Crystal  Space group  Functional  Result  expt.
rhombohedral Bi2Na5K  R3m  r2SCAN+rVV10  mass per unit volume 4.07 g/cm^3; energy above the convex hull of competing phases 34 meV per atom; energy of cohesion 1.94 eV per atom  -
cubic AuNi4Sc  F-43m  r2SCAN  mass per unit volume 10.23 g/cm^3; energy above the convex hull of competing phases -18 meV per atom; energy of cohesion 4.72 eV per atom; total density of states (TDOS) at EF 0.85 per eV per atom  -
tetragonal Al2Cu2Yb  I4/mmm  r2SCAN  mass per unit volume 6.89 g/cm^3; energy above the convex hull of competing phases 35 meV per atom; energy of cohesion 3.77 eV per atom; total density of states (TDOS) at EF 0.79 per eV per atom  -
tetragonal CdHgSe2  P-4m2  r2SCAN+rVV10  mass per unit volume 6.81 g/cm^3; energy above the convex hull of competing phases 17 meV per atom; energy of cohesion 2.34 eV per atom  -
monoclinic Hg4SiSe6  Cc  r2SCAN+rVV10  mass per unit volume 7.49 g/cm^3; energy above the convex hull of competing phases 6 meV per atom; energy of cohesion 2.50 eV per atom  -
triclinic PNH2I4  P1  optB86b-vdW  mass per unit volume 4.27 g/cm^3; energy above the convex hull of competing phases 221 meV per atom  -
orthorhombic NbCaNaS4  Pnma  r2SCAN  mass per unit volume 2.55 g/cm^3; energy above the convex hull of competing phases 30 meV per atom; energy of cohesion 4.60 eV per atom  -
orthorhombic SnPbCu8  Cmcm  r2SCAN  mass per unit volume 9.17 g/cm^3; energy above the convex hull of competing phases 46 meV per atom; energy of cohesion 3.68 eV per atom; total density of states (TDOS) at EF 0.31 per eV per atom  -
orthorhombic PbSiO3  Pcca  r2SCAN  mass per unit volume 6.85 g/cm^3; energy above the convex hull of competing phases 78 meV per atom; energy of cohesion 5.49 eV per atom  PbSiO3 (P2/c): density = 6.49 g/cm³ (crystalline)
hexagonal AgPt2B  P-6m2  r2SCAN  mass per unit volume 15.14 g/cm^3; total density of states (TDOS) at EF 0.466 per eV per atom  -
rhombohedral CoSnB2O6  R-3  r2SCAN+U  mass per unit volume 5.08 g/cm^3; energy above the convex hull of competing phases -8 meV per atom  -
hexagonal AgSrAs  P63/mmc  r2SCAN+rVV10  mass per unit volume 6.12 g/cm^3; energy above the convex hull of competing phases -58 meV per atom; energy of cohesion 3.65 eV per atom  -
trigonal CrKTe2  P-3m1  PBE  mass per unit volume 4.80 g/cm^3; energy above the convex hull of competing phases -19 meV per atom; energy of cohesion 3.01 eV per atom  -
cubic LuCl3  Fm-3m  r2SCAN+rVV10  mass per unit volume 5.97 g/cm^3; energy above the convex hull of competing phases 666 meV per atom; energy of cohesion 4.09 eV per atom  LuCl3 (C2/m): density = 3.98 g/cm³ (given as specific gravity)
tetragonal AlCuRbF6  P4mm  r2SCAN  mass per unit volume 3.84 g/cm^3; energy above the convex hull of competing phases 72 meV per atom; energy of cohesion 4.49 eV per atom  -
orthorhombic AgNaF2  Pmmn  r2SCAN  mass per unit volume 5.27 g/cm^3; energy above the convex hull of competing phases 35 meV per atom; energy of cohesion 3.45 eV per atom  -
trigonal KB2O3F  P-3  r2SCAN  mass per unit volume 2.64 g/cm^3; energy above the convex hull of competing phases 15 meV per atom; energy of cohesion 5.95 eV per atom  -
monoclinic VCa2LiN3  C2/m  r2SCAN+rVV10  mass per unit volume 3.31 g/cm^3; energy above the convex hull of competing phases 33 meV per atom; energy of cohesion 4.86 eV per atom  -
cubic Ag3PO4  -  r2SCAN  mass per unit volume 6.37 g/cm^3; energy of cohesion 4.14 eV per atom  density = 6.37 g/cm³ (cubic, 298 K)
rhombohedral Cr5LiSe8  R3m  r2SCAN  mass per unit volume 5.05 g/cm^3; energy above the convex hull of competing phases 97 meV per atom; energy of cohesion 3.62 eV per atom; total density of states (TDOS) at EF 0.29 per eV per atom  -
La2NiSn4  Amm2  r2SCAN  mass per unit volume 7.30 g/cm^3; energy above the convex hull of competing phases -2 meV per atom; energy of cohesion 4.37 eV per atom; total density of states (TDOS) at EF 0.43 per eV per atom  -
monoclinic In2Mg3O6  C2/m  r2SCAN  mass per unit volume 5.32 g/cm^3; energy above the convex hull of competing phases 90 meV per atom; energy of cohesion 4.82 eV per atom  -
rhombohedral Al9Ca2Ba4  R3m  r2SCAN  mass per unit volume 3.47 g/cm^3; energy above the convex hull of competing phases 47 meV per atom; energy of cohesion 3.25 eV per atom; total density of states (TDOS) at EF 0.51 per eV per atom  -
trigonal Rh3Ni2LaH6  P3m1  r2SCAN  mass per unit volume 8.35 g/cm^3; energy of cohesion 3.92 eV per atom; total density of states (TDOS) at EF 0.35 per eV per atom  -